Simulation summary

Task: estimate the r2SCAN+rVV10 result for a-Al19.4Hf10.6Si6.6O63.4 (remark: a learned potential made the glass).
Answer: mean Born charge of Al 2.89 e, mean Born charge of Hf 4.58 e, mean Born charge of O -1.99 e and mean Born charge of Si 3.35 e

Q: What does r2SCAN+rVV10 give for a-GaGeTeSe (atomic ratio Ga:Ge:Te:Se = 30:10:44:16) (remark: a learned potential made the glass)?
A: The mean Born charge of Ga is 2.47 e, the mean Born charge of Ge is 2.03 e, the mean Born charge of Se is -2.00 e and the mean Born charge of Te is -1.39 e.

Q: What does r2SCAN+rVV10 give for amorphous Zr50Ta28Nb22 oxide (remark: a learned potential made the glass)?
A: The mean Born charge of Nb is 5.86 e, the mean Born charge of O is -2.51 e, the mean Born charge of Ta is 5.98 e and the mean Born charge of Zr is 5.35 e.

Q: What does r2SCAN+rVV10 give for a-Si25.8B4.9Al4.2O65.2 (remark: a learned potential made the glass)?
A: The mean Born charge of Al is 2.67 e, the mean Born charge of B is 2.23 e, the mean Born charge of O is -1.61 e and the mean Born charge of Si is 3.19 e.

Task: estimate the r2SCAN+rVV10 result for amorphous As43S57 (remark: a learned potential made the glass).
Answer: mean Born charge of As 1.71 e and mean Born charge of S -1.28 e

Q: What does r2SCAN+rVV10 give for a-Sn27.8Zn8.3O63.9 (remark: a learned potential made the glass)?
A: The mean Born charge of O is -2.07 e, the mean Born charge of Sn is 4.08 e and the mean Born charge of Zn is 2.25 e.

Task: estimate the r2SCAN+rVV10 result for a-BN:H (59 at.% B, 30 at.% N and 11 at.% H, ρ = 1.821 g/cm³) (remark: a learned potential made the glass).
Answer: mean Born charge of B 1.11 e, mean Born charge of H -0.15 e and mean Born charge of N -2.12 e

Task: estimate the r2SCAN+rVV10 result for a-Si22.7Al12.8O64.5 (remark: a learned potential made the glass).
Answer: mean Born charge of Al 2.67 e, mean Born charge of O -1.64 e and mean Born charge of Si 3.16 e

Task: estimate the r2SCAN+rVV10 result for a-Hf19.3Si9.7Ti4.3O66.7 (remark: a learned potential made the glass).
Answer: mean Born charge of Hf 4.88 e, mean Born charge of O -2.24 e, mean Born charge of Si 3.65 e and mean Born charge of Ti 4.53 e

Task: estimate the r2SCAN+rVV10 result for a-Ta12.8Hf10.3Ge8.1O68.8 (remark: a learned potential made the glass).
Answer: mean Born charge of Ge 3.71 e, mean Born charge of Hf 4.98 e, mean Born charge of O -2.24 e and mean Born charge of Ta 5.65 e

Task: estimate the r2SCAN+rVV10 result for a-Si30.3Mg13.6O20.2N35.9 (remark: a learned potential made the glass).
Answer: mean Born charge of Mg 2.09 e, mean Born charge of N -2.33 e, mean Born charge of O -1.98 e and mean Born charge of Si 3.13 e

Task: estimate the r2SCAN+rVV10 result for a-Si34.4Ba6.1O28.6N30.9 (remark: a learned potential made the glass).
Answer: mean Born charge of Ba 2.67 e, mean Born charge of N -2.21 e, mean Born charge of O -1.90 e and mean Born charge of Si 3.08 e